Sr2Ca3Sb4 [P21/c]; r²SCAN+rVV10; u_rms(Sr) along a at 298 K 0.128 Å; root mean square displacement (RMSD) of Sr along the crystallographic b axis at 298 K 0.120 Å; √⟨u_c²⟩ of Sr at 298 K 0.113 Å; u_rms(Ca) along a at 298 K 0.112 Å; root mean square displacement (RMSD) of Ca along the crystallographic b axis at 298 K 0.107 Å; √⟨u_c²⟩ of Ca at 298 K 0.115 Å